First-principles data

At the r²SCAN+rVV10 level, La8Sb4Te3 (No. 12) shows a cell volume V (30 atoms) of 1078 Å³ and a volume per atom of 35.92 Å³. According to BEEF-vdW, NbPt2 (Immm) has a cell volume V of 97.60 Å³ and a number of formula units Z of 2. According to DFT-r2SCAN, CuPtRh6 (No. 12) has a cell volume V of 219.0 Å³, a number of formula units Z of 2 and a volume per atom of 13.69 Å³. According to DFT-r2SCAN, Ca2NiO6Te (No. 14) has a cell volume V of 231.6 Å³, a number of formula units Z of 2 and a volume per atom of 11.58 Å³. At the r²SCAN+U+rVV10 level, ClRb (No. 221) shows a cell volume V (2 atoms) of 58.68 Å³ and a volume per atom of 29.34 Å³. At the r²SCAN+rVV10 level, CsF4Ho (No. 123) shows a cell volume V (6 atoms) of 128.2 Å³. According to DFT-r2SCAN, Ca2O8Si3 (No. 12) has a cell volume V of 271.3 Å³ and a number of atoms in the cell of 26. According to DFT-PBEsol, Cu2PdY (No. 225) has a cell volume V (Z = 4) of 256.3 Å³.